First-principles data

Crystal	Symmetry	Theory	Result
Hf2Cu2Sn	No. 65	DFT (r2SCAN)	mean interband ε″ (800–2500 nm) 29
Rb2PdO2	No. 36	hybrid DFT (HSE06)	enthalpy of formation -0.97 eV/atom
Sr2MgRuO6	No. 148	DFT (r2SCAN)	mean atomic volume 12.1 A^3/atom
trigonal caesium antimony chloride	No. 164	r2SCAN+rVV10 and r2SCAN	peak center of the strongest Raman line 248 1/cm; area percentage of the strongest Raman peak 33; absolute Raman efficiency of the dominant peak 800 ×10⁻⁹ per cm per sr; Raman efficiency (total) 2400 ×10⁻⁹ per cm per sr; isotropic average of the electronic dielectric tensor 3.58